First-principles data

1. ordered In0.5Al0.5F3 [C2/m]: r²SCAN+rVV10 unit cell volume (16 atoms) 189.1 Å³
2. LuBiSc2O6 [P4/mmm]: PBEsol unit cell volume 127.4 Å³, number of formula units Z 1
3. In4SbAs3 [P-43m]: rSCAN unit cell volume 241.3 Å³, number of atoms in the cell 8, volume per atom 30.17 Å³
4. CuScSe2 [I-42d]: B1WC unit cell volume 378.2 Å³, number of formula units Z 4, volume per atom 23.64 Å³